DFT (LDA) predicts that hexagonal TaSi2 has a cell volume of 127.4 Å³ and a number of atoms in the cell of 9.
PBE+D3(BJ) predicts that CaCdCl4 [C2/m, monoclinic] has a cell volume (12 atoms) of 314.9 Å³ and a volume per atom of 26.24 Å³.
DFT-HSE06 gives AuBC4N4 [P-43m] a cell volume of 186.3 Å³ and a number of atoms in the cell of 10.
r2SCAN+U predicts that GdCuMg2Mo6O16 [P3m1, trigonal] has a cell volume of 300.3 Å³ and a number of atoms in the cell of 26.
DFT-r2SCAN gives HfTi2TaN4 [P4/mmm, tetragonal] a cell volume (8 atoms) of 82.96 Å³.
PET-OMat-S (machine-learned potential) gives WGeSi [I4mm] a cell volume of 87.20 Å³, a number of formula units Z of 2 and a volume per atom of 14.53 Å³.
SevenNet-l3i5 (machine-learned potential) predicts that Hf2NbNi6Ga3 [Immm] has a cell volume of 332.9 Å³, a number of atoms in the cell of 24 and a volume per atom of 13.87 Å³.
r2SCAN+rVV10 predicts that In3SeBr3 [P21, monoclinic] has a cell volume of 478.8 Å³, a number of formula units Z of 2 and a volume per atom of 34.20 Å³.